| crystal | symmetry | case | theory | remark | result |
|---|---|---|---|---|---|
| tetragonal Ca2RhCu3Ga4 | P-4m2 | - | r2SCAN | metallic, and in good metals electrons carry most of the heat | ratio of bulk modulus to shear modulus 2.21; longitudinal elastic wave velocity (vl) 4.73 km/s; speed of sound (transverse waves) 2.51 km/s; mean sound velocity vm 2.81 km/s; Debye temperature (ΘD) 323 K; lower limit of lattice thermal conductivity 0.81 W/(m K) |
| hexagonal Ti5Zn | P-62m | - | r2SCAN | - | imaginary part of the interband dielectric function at 0.5 eV 69; imaginary part of the interband dielectric function at 0.75 eV 70; imaginary part of the interband dielectric function at 1 eV 50; imaginary part of the interband dielectric function at 1.25 eV 39; imaginary part of the interband dielectric function at 1.5 eV 36; imaginary part of the interband dielectric function at 2 eV 23 |
| nadorite (PbSbO2Cl) | - | - | r2SCAN | - | Vzz(Pb) -4.14 ×10²¹ V/m²; Pb quadrupolar asymmetry parameter ηQ 0.21; Vzz(Sb) -28.9 ×10²¹ V/m²; Sb quadrupolar asymmetry parameter ηQ 0.20; Sb NQCC (absolute value) 379 MHz; highest-frequency Sb NQR line 113 MHz |
| CuxAg1−xGaTe2 (x = 0.1) | I-42d | random alloy | HSE06 | - | computed E_gap 1.24 eV |
| Mg4SeTe3 | Pmn21 | - | SCAN+rVV10 | - | cell volume per atom 31.3 Å^3/atom |
| rhombohedral K4BeP2 | R-3m | substitutional carbon impurity at the phosphorus site | r2SCAN+rVV10 with HSE06 band edges | - | (0/-1) defect level above the top of the valence band 1.83 eV; (0/-1) defect level below the bottom of the conduction band 0.06 eV |
| tetragonal In5AlN6 | P-4m2 | - | PET-OMat-S (machine-learned potential) | - | heat of formation -0.17 eV per atom |
| tetragonal AgAuSn2 | P4/mmm | - | SCAN+rVV10 | - | density of states within about 0.2 eV of the Fermi energy 0.406 states/eV per atom |
| Hf4CoZn3 | P4/mmm | - | r2SCAN | - | imaginary part of the interband dielectric function at 0.5 eV 36; imaginary part of the interband dielectric function at 0.75 eV 30; imaginary part of the interband dielectric function at 1 eV 28; imaginary part of the interband dielectric function at 1.25 eV 26; imaginary part of the interband dielectric function at 1.5 eV 23; imaginary part of the interband dielectric function at 2 eV 26 |
| trigonal In2GeF6 | P-3m1 | - | r2SCAN | - | Ge NQCC (absolute value) 3.56 MHz; highest-frequency Ge NQR line 0.594 MHz; Vzz(F) 12.9 ×10²¹ V/m²; F quadrupolar asymmetry parameter ηQ 0.14 |
| 3C-SiC | F-43m | P on Si's site next to interstitial H | r2SCAN | - | binding energy Eb (P_Si• + H_i• → (P_Si-H_i)••, > 0 is attractive) -0.36 eV; binding energy Eb (P_Si• + H_i′ → (P_Si-H_i)×, > 0 is attractive) 0.40 eV |
| monoclinic In2AlAsS3 | Cm | - | r2SCAN+rVV10 | - | calculated density 3.89 g/cm3; energy above the convex hull of competing phases 113 meV atom⁻¹; cohesion energy 3.76 eV per atom |